DFT results

Mg3HgS4 (Cmmm) (+1.8% shear strain between [100] and [010]) was studied in SevenNet-l3i5 (machine-learned potential) (remark: without LO-TO splitting), where its highest optical phonon frequency at Γ equals 273 cm⁻¹.
The (10-10) surface of SrNi2Ge (P63/mmc) (ending in half a plane of Ge over SrNi2) was studied in DFT (r2SCAN), where its outward displacement of the outermost Ge atoms relative to the slab centre equals -0.26 Å.
Mg7Y2 (Cmcm) was studied in DFT (r2SCAN), where its colour parameter L* equals 85, its a* equals 1, its color parameter b* equals 4 and its chroma (C*_ab) equals 4.
Within DFT (r2SCAN), Ba2H3I (P-3m1) (remark: without LO-TO splitting) is found to have a highest optical phonon frequency at Γ of 867 cm⁻¹.